With PET-OMAD-S (machine-learned potential), we obtain for GaAl3N4 [Cm] a unit cell volume of 342.3 Å³, a number of formula units Z of 4 and a volume per atom of 10.70 Å³.